Within r²SCAN+rVV10, Ag2HgSnTe4 [I-42m, no. 121] is found to have a unit cell volume (Z = 2) of 533.1 Å³. Pt3Ni4Ge3Si [P3m1, no. 156] was studied in MACE-MPA-0 (machine-learned potential), where its unit cell volume equals 159.6 Å³ and its number of atoms in the cell equals 11. Within DFT-r2SCAN, Ca3Ru2O7 [Cmc21] is found to have a unit cell volume of 579.8 Å³ and a number of atoms in the cell of 48. Na2LiSbO4 [P-6m2, no. 187] was studied in MACE-MPA-0 (machine-learned potential), where its unit cell volume (Z = 1) equals 107.3 Å³.